Calculated properties

With r²SCAN, we obtain for chalcopyrite zinc tin antimonide (uniaxial strain ε = +1.5% along [100]) a lattice constant c of 12.62 angstrom, a theoretical density of 5.598 g/cc, a mean NN distance of 2.698 angstrom, a minimum first-shell distance around Sn of 2.837 angstrom, a maximum first-shell bond length around tin of 2.839 angstrom and a mean strain normal to the load axis of -0.481 %. In the lab, unstrained ZnSnSb2 (chalcopyrite, I-42d) shows a = 6.273, c = 12.546 Å (298 K) and a density of 5.752 g/cm³ (X-ray).